First-principles data

According to DFT (PBE), CoFe (Cmmm) has a total magnetic moment of 4.34 μB per formula unit.
At the DFT (PBE) level, Ni₅Mo₃B₂ (P4/mbm) shows a total magnetic moment per formula unit of 0.00 μB.
At the DFT (PBE) level, Ga₂Rh₃Mn₂As (Pbam) (remark: another spin order may be lower) shows a total spin moment of 6.27 μB/formula unit.
According to r2SCAN+D4, Pt2Cu3Bi2Sb4 (P-3m1) has a total magnetic moment per formula unit of 0.00 μB.
According to r2SCAN+rVV10, Bi₁₄O₃₄S₅ (C2) has a total spin moment per formula unit of 0.00 μB.
At the DFT (PBE) level, HgLaAsO (P4/nmm) shows a total magnetic moment of 0.00 μB/formula unit.
At the r2SCAN+SOC level, Cr8InGa (P4/m) shows a net moment of 0.04 μB/formula unit.
According to DFT (r2SCAN), CaPd5 (P6/mmm) has a net moment of 0.00 μB/formula unit.
At the TASK level, MnTlCsCl₄Br₂ (I4̄m2) (remark: another spin order may be lower) shows a total spin moment per formula unit of 3.00 μB.
At the DFT (PBEsol) level, TiMnLa₂O₆ (P4/mmm) (remark: doubtful; another spin order may be lower) shows a magnetic moment of 2.69 μB/formula unit.
At the DFT-LDA level, Co₇Mn (Fm3̄m) shows a magnetic moment per formula unit of 1.26 μB.
According to r2SCAN+U, Mn₂CaSr₃O₈ (P4mm) has a total spin moment of 0.00 μB per formula unit.
At the DFT (r2SCAN) level, Lu₂O₃ (Pnma) shows a total magnetic moment of 0.00 μB per formula unit.
At the r2SCAN+rVV10 level, BaNa₄P₂ (R3̄m) shows a magnetic moment of 0.00 μB per formula unit.
At the r2SCANh level, Zn₂GeSiAs₄ (I4̄) shows a magnetic moment of 0.00 μB/formula unit.
At the DFT (r2SCAN) level, CoAs₂ (Pa3̄) shows a magnetic moment of 0.00 μB per formula unit.